Computed values

| Formula | Symmetry | Method | Result |
|---|---|---|---|
| CuZnP2O7 | C2/c | MACE-MPA-0 (machine-learned potential) | conventional cell volume 504.1 Å³; number of atoms in the cell 44 |
| KBaBi | F-43m | LAK | conventional cell volume (12 atoms) 608.5 Å³; volume per atom 50.71 Å³ |
| HfTiNb4Ga6 | C2/m | HSE06 | conventional cell volume 395.1 Å³; number of formula units Z 2 |
| K2AcPu3O12 | C2/m | r²SCAN+U | conventional cell volume 616.0 Å³; number of atoms in the cell 36 |
| YRu2In2C | P4/mmm | r2SCAN | conventional cell volume 105.7 Å³; number of formula units Z 1 |
| ZrWSe5 | I4mm | MACE-MPA-0 (machine-learned potential) | conventional cell volume (Z = 2) 583.1 Å³ |
| Cu2SnS3 | Cm | r2SCAN | conventional cell volume (12 atoms) 239.7 Å³ |
| Hf3NbCN3 | Pmmm | r²SCAN+SOC | conventional cell volume 92.72 Å³; number of atoms in the cell 8 |
| Zr8C4N3 | C2/m | r2SCAN | conventional cell volume 404.4 Å³; number of atoms in the cell 30 |
| boron monosulfide (BS) | R3m | r²SCAN+rVV10 | conventional cell volume (hexagonal axes) 164.4 Å³; number of atoms in the cell 12 |
| NiTaO4 | P2 | r2SCAN | conventional cell volume 123.5 Å³; number of atoms in the cell 12 |
| BPON2 | Cc | r2SCAN | conventional cell volume (20 atoms) 182.4 Å³ |
| Ti8IrPd3 | P4/mmm | r2SCAN | conventional cell volume 189.1 Å³; number of atoms in the cell 12 |
| berndtite (tin(IV) sulfide) | P-3m1 | PET-OMAD-S+D3(BJ) (machine-learned potential) | conventional cell volume (Z = 1) 63.01 Å³ |
| MgNb2O5 | Cmcm | r2SCAN | conventional cell volume (Z = 4) 401.6 Å³ |
| ScCu2 | I4/mmm | HSE06+D3 | conventional cell volume (6 atoms) 85.38 Å³ |
| Mn2HfO6 | P-31m | r²SCAN+U | conventional cell volume 92.43 Å³; number of atoms in the cell 9; volume per atom 10.27 Å³ |
| KMnH2BP2O9 | P21/c | r²SCAN+U | conventional cell volume 745.0 Å³; number of atoms in the cell 64; volume per atom 11.64 Å³ |
| CaSrP2Te3Se3 | P1 | r²SCAN+D3(BJ) | conventional cell volume 309.4 Å³; number of formula units Z 1 |
| Ra2SrS3 | Immm | HSE06 | conventional cell volume (12 atoms) 397.3 Å³ |
| AgCrTiS4 | P21/m | r2SCAN | conventional cell volume (Z = 2) 262.8 Å³ |
| copper (Cu) | - | PBEsol | conventional cell volume 45.57 Å³; number of atoms in the cell 4 |
| CsCl-type RuSi | Pm-3m | revPBE | conventional cell volume (2 atoms) 25.67 Å³ |
| Ba4Cu3 | C2/m | HISS | conventional cell volume (14 atoms) 567.7 Å³ |